DFT results

| Compound | Functional | Density [g/cm³] | Number density [atoms/nm³] | Mean coordination of the cations |
|---|---|---|---|---|
| a-Si0.92Al0.08O1.13N0.56 | a learned potential | 2.591 | 77.791 | 4.001 |